PBEsol gives cubic TaInF6 (space group Fm-3m) a unit cell volume (Z = 4) of 802.3 Å³. HSE06+D3(BJ) predicts that monoclinic LuSc3C2Cl4 (space group Pm) has a unit cell volume (10 atoms) of 179.3 Å³.